Simulation summary

compound  symmetry  case  functional  CO adsorption energy using the revised PBE functional of Hammer, Hansen and Nørskov [eV]
PtSi₂  Pnnm  (110) slab, slab: large  RPBE  -0.39